DFT results

ScGe (I41/amd) / r2SCAN / resistivity rise at 300 K: 0.37 % per K / resistivity at 77 K: 7.6 μΩ cm / resistivity of 8nm wire along best of three axes at 300 K: 65 μΩ cm / current weighted mean free path at 300 K: 3.5 nm / Drude lifetime at 300 K: 9.6 fs / electronic thermal conductivity by Wiedemann Franz at 300 K: 12 W/(m K)
In₇Mg (Fm3̄m) / r2SCAN / resistivity rise at 300 K: 0.34 % per K / resistivity at 77 K: 3.0 μΩ cm / resistivity of 8nm wire along best of three axes at 300 K: 27 μΩ cm / current weighted mean free path at 300 K: 8.1 nm / Drude lifetime at 300 K: 5.4 fs / electronic thermal conductivity by Wiedemann Franz at 300 K: 57 W/(m K)
Ni₄La₂GeP₃ (P4̄m2) / r2SCAN / resistivity rise at 300 K: 0.36 % per K / resistivity at 77 K: 8.0 μΩ cm / resistivity of 8nm wire along best of three axes at 300 K: 56 μΩ cm / current weighted mean free path at 300 K: 4.2 nm / Drude lifetime at 300 K: 7.6 fs / electronic thermal conductivity by Wiedemann Franz at 300 K: 16 W/(m K)
Y2NiZn (P21/m) / r2SCAN / resistivity rise at 300 K: 0.35 % per K / resistivity at 77 K: 13 μΩ cm / resistivity of 8nm wire along best of three axes at 300 K: 78 μΩ cm / current weighted mean free path at 300 K: 2.9 nm / Drude lifetime at 300 K: 7.9 fs / electronic thermal conductivity by Wiedemann Franz at 300 K: 11 W/(m K)
InRh₄Sc₃ (R3̄m) / r2SCAN / resistivity rise at 300 K: 0.37 % per K / resistivity at 77 K: 2.7 μΩ cm / resistivity of 8nm wire along best of three axes at 300 K: 77 μΩ cm / current weighted mean free path at 300 K: 25 nm / Drude lifetime at 300 K: 61 fs / electronic thermal conductivity by Wiedemann Franz at 300 K: 40 W/(m K)
ErZn2 (Imma) / r2SCAN / resistivity rise at 300 K: 0.35 % per K / resistivity at 77 K: 5.5 μΩ cm / resistivity of 8nm wire along best of three axes at 300 K: 32 μΩ cm / current weighted mean free path at 300 K: 5.8 nm / Drude lifetime at 300 K: 9.1 fs / electronic thermal conductivity by Wiedemann Franz at 300 K: 26 W/(m K)